Calculated properties

Crystal & Space group & Functional & Result \\
\hline
Ba2LaNbO6 & Fm-3m & LAK & cell volume 681.1 Å³; number of formula units Z 4 \\
Ac2 Bi1 I2 & P$\bar{3}$m1 & vdW-DF-cx & unit cell volume (Z = 1) 213.4 Å³ \\